formula, space group, theory, remark, result
trigonal potassium zinc iridium oxide (KZnIr2O6), #162, r2SCAN, -, total magnetic moment 3.0 μB per formula unit
V6GeGa, Pm-3, PBE, other calculations of this phase find no net moment, magnetic moment 1.64 μB/formula unit
trigonal silver zinc oxide (Ag2Zn3O4), #164, r2SCAN, -, magnetic moment 0.00 μB/formula unit
trigonal zirconium tin molybdenum selenide (Zr2SnMo3Se12), #149, r2SCAN+rVV10, another spin order may be lower, total magnetic moment 5.89 μB per formula unit